Calculated properties

DFT (r2SCAN) run on Sn3Ge2Si(100) surface (space group I-4m2), 4.3 Å film, hydrogen-capped finished: distance between the film's outermost nuclei other than H = 2.144 Å, shortest distance between two atoms other than H = 2.578 Å
hybrid DFT (HSE06) run on GeSi3 (space group P-4m2), (100) surface, 9.7 Å film, hydrogen-capped finished: distance between the film's outermost nuclei other than H = 7.770 Å, shortest distance between two atoms other than H = 2.348 Å